Within HSE06 + SOC, Ag2GeS3 (Cmc21) is found to have a Seebeck coefficient at zero doping and 900 K with 1/τ(E) ∝ DOS(E) of -896 μV/K.
Within PBEsol, FePt3Ni8 (P2/m) is found to have a distance from platinum to the closest atom in its first coordination shell of 2.540 Å and a first-shell Pt bond distance (max.) of 2.556 Å.
tetragonal HfZr2PbO8 (I-42m) (pressure: 5 GPa) was studied in r2SCAN, where its a-axis length equals 5.102 Å, its c equals 10.49 Å, its mass density equals 8.468 g/cm³, its average nearest-neighbor distance equals 2.074 Å, its distance from oxygen to the closest atom in its first coordination shell equals 2.070 Å and its first-shell O bond distance (max.) equals 2.103 Å.
Within r2SCAN, cubic NaCaTlPb (F-43m) is found to have a g(EF) of 0.016 per eV per atom.
trigonal CsAg3Se2 (P-3m1) was studied in r2SCAN+rVV10 shifted to the HSE06 gap, where its refractive index in the long-wavelength limit equals 2.29, its high-frequency dielectric constant ε∞ equals 5.23, its index of refraction at 589 nm equals 2.46, its zero-frequency electronic birefringence Δn(0) equals 0.055, its birefringence at 589 nm equals 0.108 and its Abbe number Vd equals 8.8.
Ba3Nb2MoO9 (P-3m1) was studied in r2SCAN+U, where its 5d-projected local density of states at the Fermi level per eV per barium atom equals 0.033, its 4d-projected local density of states at the Fermi level per eV per niobium atom equals 0.79, its 4d-projected local density of states at the Fermi level per eV per molybdenum atom equals 0.17 and its 2p-projected local density of states at the Fermi level per eV per oxygen atom equals 0.037.
Within r2SCAN with the coupling to phonons, δ′-LiAl3 (Pm-3m) (spin-orbit: if heavy) is found to have a Sommerfeld constant from r2SCAN with any spin-orbit coupling correction included of 3.87 mJ/(mol K²).
NiTiTe2 (Cmce) was studied in r2SCAN+rVV10, where its g(EF) equals 0.26 per eV per atom.
Within HSE06, the (100) surface of K2Sn2O3 (I213) (ending in half a plane of K4O2 over O, from the bulk band edges) (remark: The ionisation energy lies outside the usual range, so it may be wrong) is found to have a surface IP of 1.42 eV.
monoclinic TiTa2AgZnSn2Ge (Cm) was studied in r2SCAN (remark: the magnetic order is undecided), where its magnetization M equals 0.00 μ_B/atom.
Within r2SCAN, monoclinic SrGeS2 (Pm) (T = 300 K) is found to have a κ_lat of 2.5 W/(m·K), a κL (isotopically pure) of 2.6 W/(m·K), a κ_lat (grain size 100 nm) of 2.0 W/(m·K), a phonon thermal diffusivity Dph of 1.5 mm²/s, a volumetric specific heat at constant volume of 1.65 MJ/(m³ K) and a heat-capacity-weighted phonon–phonon linewidth in per cent of frequency of 3.5.
C2H8N10O4 (P21/c) was studied in r2SCAN+rVV10, where its hole effective mass along a direction 12° from [101] equals 8.0 mₑ, its effective mass of holes in the b direction equals 16 mₑ and its hole effective mass along a direction 4° from [10−1] equals 23 mₑ.
Within r2SCAN+rVV10, Li2In2GeSe6 (Cc) is found to have a Vzz(Ge) of 0.69 ×10²¹ V/m², an EFG asymmetry (Ge) of 0.72, a modulus of the germanium nuclear quadrupole coupling e²Qq/h of 3.25 MHz and a highest ν_NQR(Ge) of 0.517 MHz.
Within r2SCAN, trigonal Pd2TeSe6 (P-31m) (remark: doubtful) is found to have an electronic density of states near the Fermi level (within about 0.2 eV) of 0.401 states/eV per atom.
orthorhombic La2(HPO3)3 (Pnma) was studied in r2SCAN + SOC, where its VB spin splitting equals 0.00 meV, its α (VB spin splitting) equals 0.00 eV Å, its CB spin splitting equals 0.00 meV and its CB spin-splitting coefficient α equals 0.00 eV Å.
Within r2SCAN, melt-quenched amorphous Si33.9Ta2.9O39.2N24 (remark: a learned potential made the glass) is found to have a formation energy of -2.080 eV/atom.